Calculated properties

Formula  Space group  System  Method  Remark  Result  experiment
C15H19NO4  P-1, no. 2  -  r2SCAN+rVV10 shifted to the HSE06 gap  -  589 nm refractive index along an indicatrix axis inclined at 38° to b 1.58; n(589 nm) nearly ⊥ bc 1.79; principal index of refraction at λ = 589 nm with vibration direction 29° from c 1.87  -
PtRhTa6  Pm-3, no. 200  -  r2SCAN meta-GGA  -  DOS at E_F with SOC 0.77 per eV per atom; cohesive energy E_c including the spin-orbit interaction 7.36 eV per atom  -
tetragonal IrO2(100)/rhombohedral BaTiO3(11-20) interface  -  -  r2SCAN+rVV10  -  shortest interfacial contact distance 1.95 angstrom; interface dipole 1.82 eV  -
orthorhombic FeO3Y  -  neutral Fe vacancy (V_Fe), Fe-rich  r2SCAN+U  -  change in net magnetisation 2 Bohr magnetons  -
CaGa2SiN4  I-42m  -  HSE06 hybrid DFT  -  calculated E_gap 3.10 eV  -
C24H34O6  C2  -  r2SCAN+rVV10  -  per-atom electron population of the occupied C(2p) states 2.8; normalized first moment of the occupied C 2p projected density of states about the VBM -5.37 eV; per-atom electron population of the occupied H(1s) states 0.7; normalized first moment of the occupied H 1s projected density of states about the VBM -5.58 eV; per-atom electron population of the occupied O(2p) states 4.2; normalized first moment of the occupied O 2p projected density of states about the VBM -4.58 eV  -
CaCl2  Pbcn  Sc substituting for Ca, 1 in 8  LMBJ  -  calculated widest DOS gap near the Fermi level E_F 4.697 eV; calculated energy separation between the highest filled and lowest empty states 1.771 eV  undoped CaCl2 (Pnnm): band gap = 10.5 eV (single crystal, XPS and quantum yield)
zinc-blende AlP  F-43m  -0.8% biaxial strain in the (111) plane  SevenNet-l3i5 (machine-learned potential)  -  V/N 20.6 Å³ per atom  -
Pt2ScTi  Pmma, no. 51  -  r2SCAN meta-GGA  doubtful: it includes the strain energy of another functional's geometry  formation enthalpy -1.12 eV per atom  -
Ac3Al2O9Ti  C2/m, no. 12  -  r2SCAN+U  -  energy above the convex hull 7 meV per atom; density ρ 8.54 g/cm^3; ΔH_f (incl. SOC) -3.634 eV per atom  -
Tl2Mg(SO4)2·6H2O  P21/c  -  r2SCAN meta-GGA  -  electric field gradient V_zz at S -0.73 ×10²¹ V/m²; S-site field-gradient asymmetry parameter 0.67; magnitude of the S quadrupole coupling constant 1.23 MHz; highest nuclear quadrupole resonance frequency of sulfur 0.660 MHz  -
Ho2O2Se  P-3m1  -  r2SCAN shifted to the HSE06 gap  4f levels left out  direct-transition absorption onset at α = 1 × 10⁴ cm⁻¹ 4.13 eV; calculated offset of the absorption onset above the band gap 1.00 eV; direct-transition absorption onset at α = 10 × 10⁴ cm⁻¹ 4.88 eV; α at 589 nm (direct transitions only) 0.00 per μm; ideal PCE at 0.5 μm absorber thickness (direct transitions only) 0.1 %  -
AuMg2Pd3  P4/mmm, no. 123  (111) slab  r2SCAN meta-GGA  -  γ_surf 1.27 J/m^2  -
AlAs4In5Sb2  P3m1, no. 156  -  HISS  -  calculated E_g^dir 0.315 eV; m_h* (harmonic average over directions) 0.131 m₀  -
Au2Ca2Y  P4/mbm, no. 127  -  r2SCAN meta-GGA  -  electric field gradient V_zz at Ca -1.46 ×10²¹ V/m²; Ca-site field-gradient asymmetry parameter 0.92; magnitude of the Ca quadrupole coupling constant 1.44 MHz; highest nuclear quadrupole resonance frequency of calcium 0.280 MHz; electric field gradient V_zz at Y 3.87 ×10²¹ V/m²; Y-site field-gradient asymmetry parameter 0.00  -
Ge2LaPdZn  I-4m2, no. 119  (100) slab, 6.3 Å film  r2SCAN meta-GGA  doubtful: the cell's symmetry or starting geometry may have kept it from a lower structure  workfunction 4.05 eV  -
Pt5Rh  P-62m  -  r2SCAN meta-GGA  -  V/N 15.1 Å³ per atom  -
LaZrP2  R-3m  -  r2SCAN meta-GGA  -  imaginary part of the dielectric constant due to interband transitions at 0.5 eV 13; imaginary part of the dielectric constant due to interband transitions at 0.75 eV 8.5; imaginary part of the dielectric constant due to interband transitions at 1 eV 7.2; imaginary part of the dielectric constant due to interband transitions at 1.25 eV 5.8; imaginary part of the dielectric constant due to interband transitions at 1.5 eV 5.1; imaginary part of the dielectric constant due to interband transitions at 2 eV 7.8  -
Ga3La2Sn3  Pmmm, no. 47  -  r2SCAN meta-GGA  -  DOS at the Fermi level 0.46 per eV per atom  -
Ga2OTi6  Fm-3m, no. 225  -  r2SCAN meta-GGA  -  incompressibility 146 GPa  -
ordered In0.5Ga0.5BiS  Cm, no. 8  -  HSE06+D3(BJ)  -  lowest Γ-point phonon frequency excluding acoustic modes (imaginary reported as negative) 48.14 cm-1  -
RhVO4  Cmcm  at 600 K  r2SCAN meta-GGA  -  third- to second-order force ratio F_3/F_2 in percent at classical thermal displacements 20; Γ_4ph as a percentage of Γ_total for heat-carrying phonons 7; Wigner coherence term as a percentage of total κ_L 2  -
FeTi4Te8  C2/m  -  r2SCAN+rVV10  -  μ_0M_s 0.009 T; spin polarisation P(E_F) 15 %  -
Al4CuGaSe8  P-42m, no. 111  (001) slab, terminated by a half layer of Cu over 2 Se  r2SCAN meta-GGA  -  calculated electronic band gap of the surface 1.29 eV  -